Simulation summary

| Formula | Symmetry | Case | Functional | Atomic volume [Å^3/atom] |
|---|---|---|---|---|
| Ni2Pt2GeSi3 | Pm | at 5 GPa | PBEsol | 13.4 |
| Ta$_2$PdSe$_6$ | C2/m | - | r2SCAN+rVV10 | 22.3 |
| AlBeRe$_2$Si$_2$ | P4mm | - | r²SCAN | 12.8 |
| RbCsSe | F-43m | - | PBE | 48.1 |